Formula & Space group & Case & Functional & Remark & Result \\
\hline
AgIn2SbTe2 & I-4m2 & at 300 K & r²SCAN+rVV10 & - & lattice thermal conductivity 2.2 W/(m K); isotopically pure lattice thermal conductivity 2.2 W/(m K); lattice thermal conductivity in 100 nm grains 1.4 W/(m K); lattice thermal diffusivity 1.9 mm²/s; isochoric heat capacity 1.19 MJ/(m³ K); heat capacity weighted anharmonic linewidth percent of frequency 3.6 \\
Ba6Te3Se2S & C2/m & at 300 K & r²SCAN+rVV10 & - & lattice thermal conductivity 3.9 W/(m K); isotopically pure lattice thermal conductivity 4.0 W/(m K); lattice thermal conductivity in 100 nm grains 2.6 W/(m K); lattice thermal diffusivity 3.7 mm²/s; isochoric heat capacity 1.05 MJ/(m³ K); heat capacity weighted anharmonic linewidth percent of frequency 1.5 \\
ZrAsO4 & #8 & at 600 K & r2SCAN meta-GGA & - & lattice thermal conductivity (a) 2.5 W/(m K); lattice thermal conductivity (b) 3.1 W/(m K); lattice thermal conductivity (c) 1.7 W/(m K) \\
Ba2FeInO5 & #36 & at 300 K & r²SCAN+U & - & lattice thermal conductivity 2.4 W/(m K); isotopically pure lattice thermal conductivity 2.4 W/(m K); lattice thermal conductivity in 100 nm grains 1.9 W/(m K); lattice thermal diffusivity 1.1 mm²/s; isochoric heat capacity 2.20 MJ/(m³ K); heat capacity weighted anharmonic linewidth percent of frequency 3.8 \\
Y3ONSe2 & #12 & at 600 K & r2SCAN meta-GGA & - & lattice thermal conductivity (a) 1.8 W/(m K); lattice thermal conductivity (b) 3.1 W/(m K); lattice thermal conductivity (c) 1.8 W/(m K) \\
Ca2FeNbO6 & #14 & at 300 K & r²SCAN+U & - & lattice thermal conductivity (a) 5.2 W/(m K); lattice thermal conductivity (b) 4.7 W/(m K); lattice thermal conductivity (c) 5.2 W/(m K) \\
CuCo3Sn2S8 & Imm2 & at 600 K & r2SCAN meta-GGA & metallic, and in good metals electrons carry most of the heat; the lattice part leaves out scattering by electrons, so may be too high & lattice thermal conductivity 3.4 W/(m K); isotopically pure lattice thermal conductivity 3.4 W/(m K); lattice thermal conductivity in 100 nm grains 2.1 W/(m K); lattice thermal diffusivity 1.5 mm²/s; isochoric heat capacity 2.26 MJ/(m³ K); heat capacity weighted anharmonic linewidth percent of frequency 3.2 \\
YbBi2O4Br & #123 & at 600 K & r2SCAN meta-GGA & - & lattice thermal conductivity 3.3 W/(m K); isotopically pure lattice thermal conductivity 3.4 W/(m K); lattice thermal conductivity in 100 nm grains 2.8 W/(m K); lattice thermal diffusivity 1.4 mm²/s; isochoric heat capacity 2.32 MJ/(m³ K); heat capacity weighted anharmonic linewidth percent of frequency 5.9 \\
AuTe2S & #2 & at 300 K & r²SCAN+rVV10 & metallic, and in good metals electrons carry most of the heat; the lattice part leaves out scattering by electrons, so may be too high & lattice thermal conductivity (a) 1.6 W/(m K); lattice thermal conductivity (b) 0.94 W/(m K); lattice thermal conductivity (c) 0.59 W/(m K) \\
KHoBeF6 & #11 & at 300 K & r2SCAN meta-GGA & - & lattice thermal conductivity (a) 1.2 W/(m K); lattice thermal conductivity (b) 1.6 W/(m K); lattice thermal conductivity (c) 0.97 W/(m K) \\
MgZnGeO4 & #91 & at 300 K & r2SCAN meta-GGA & - & lattice thermal conductivity 17 W/(m K); isotopically pure lattice thermal conductivity 18 W/(m K); lattice thermal conductivity in 100 nm grains 8.0 W/(m K); lattice thermal diffusivity 5.9 mm²/s; isochoric heat capacity 2.94 MJ/(m³ K); heat capacity weighted anharmonic linewidth percent of frequency 1.2 \\
SrBi2Se4 & #166 & at 600 K & r²SCAN+rVV10 & - & lattice thermal conductivity (a) 1.4 W/(m K); lattice thermal conductivity (b) 1.4 W/(m K) \\